DFT results

AuIn3Sr2 (#8)
functional: PET-OMat-S (machine-learned potential)
unit-cell volume: 347.1 Å³
number of formula units Z: 2